{"formula": "Br6Li2Pt", "sg": "P-31m, #162", "xc": "rVV10", "cell volume [Å³]": 231.9, "number of atoms in the cell": 9, "volume per atom [Å³]": 25.77}
{"formula": "GeIn2Te4", "sg": "P1, #1", "xc": "r2SCAN+rVV10", "cell volume [Å³]": 233.4, "number of formula units Z": 1}
{"formula": "CdInGaSe4", "sg": "I-4", "xc": "DFT-PBE", "cell volume (14 atoms) [Å³]": 397.4}
{"formula": "CuPtTa", "sg": "P-6m2, #187", "xc": "DFT-PBEsol", "cell volume (Z = 1) [Å³]": 43.69}
{"formula": "AgCuPdSn", "sg": "Pm, #6", "xc": "DFT-PBEsol", "cell volume [Å³]": 127.2, "number of atoms in the cell": 8}
{"formula": "defect chalcopyrite cadmium indium telluride", "xc": "r2SCAN+rVV10", "cell volume (14 atoms) [Å³]": 493.8}
{"formula": "Al5Ge3Sr2", "sg": "P-4m2, #115", "xc": "GAM", "remark": "doubtful: it relaxed to a cell whose proportions differ from the given one's by over 8%", "cell volume [Å³]": 214.0, "number of atoms in the cell": 10}
{"formula": "hafnium titanate", "sg": "I-4m2, #119", "xc": "RPBE", "cell volume (12 atoms) [Å³]": 159.3}
{"formula": "Zn11BeTe2Se10", "sg": "P3m1", "xc": "DFT (r2SCAN)", "cell volume [Å³]": 558.0, "number of formula units Z": 1, "volume per atom [Å³]": 23.25}
{"formula": "Mg8Tm", "sg": "C2/m, #12", "xc": "DFT (r2SCAN)", "cell volume [Å³]": 423.9, "number of formula units Z": 2}
{"formula": "CuNb2Se12Tl3", "sg": "P21/c, #14", "xc": "vdW-DF-cx", "cell volume [Å³]": 1853, "number of formula units Z": 4}
{"formula": "La2Ni3Sn", "sg": "P-6m2, #187", "xc": "SevenNet-l3i5 (machine-learned potential)", "cell volume [Å³]": 129.4, "number of atoms in the cell": 6, "volume per atom [Å³]": 21.57}